- monoclinic Np<sub>2</sub>CeTl<sub>3</sub>S<sub>6</sub> in C2/m: r2SCAN+rVV10 NN Np–S separation 2.81 angstrom, NN Ce–S separation 2.85 angstrom, NN Tl–S separation 3.22 angstrom